formula & space group & method & result \\
\hline
MgCrAs₂ & I-42d & PBE & cell volume (Z = 4) 390.4 Å³ \\
Ti3VO8 & Immm & CHGNet 0.3.0 (machine-learned potential) & cell volume (Z = 2) 254.7 Å³ \\
WIrCu & I4mm & PBEsol & cell volume 83.06 Å³; number of formula units Z 2 \\
InAl₂BN₄ & P-42m & r2SCAN & cell volume (8 atoms) 82.01 Å³ \\
SrLaZn₂Si₂ & P-3m1 & LDA & cell volume 131.1 Å³; number of atoms in the cell 6 \\
Al₃BN₂As₂ & Pmm2 & PBEsol & cell volume 109.0 Å³; number of atoms in the cell 8 \\
Mg₅Pd & P-62m & LDA & cell volume 111.2 Å³; number of formula units Z 1; volume per atom 18.53 Å³ \\
InAl₇N₅AsP₂ & Pm & r2SCAN+D3(BJ)+SOC & cell volume (16 atoms) 229.3 Å³ \\
ScRe2O6 & P21/c & r2SCAN & cell volume (18 atoms) 200.3 Å³ \\
β-LaSc3(BO3)4 & R32 & r2SCAN & cell volume (hexagonal axes) 666.6 Å³; number of atoms in the cell 60 \\
BaAg₄PSb & R3m & PBE & cell volume (hexagonal axes, Z = 3) 495.3 Å³; volume per atom 23.59 Å³ \\
CaNiZnSi₂ & I4mm & r2SCAN & cell volume 164.1 Å³; number of atoms in the cell 10 \\